PrLiGe in #189 by r²SCAN => sunlight absorbed by an opaque piece 52 %, daylight through a 10 nm film 20 %, width of hyperbolic range 0.00 eV, mean interband ε2 from 800 to 2500 nm 14